Calculated properties

r²SCAN+rVV10 run on C2/m Al2O3 (100)/Pa-3 RuS2 (100) finished: work of separation = 0.46 J/m², shortest distance across = 2.84 Å, interface dipole = 0.32 eV
r²SCAN+SOC run on Cd4HgZnTe6 in No. 156 finished: hole mass (harmonic mean over directions) = 0.123 m_e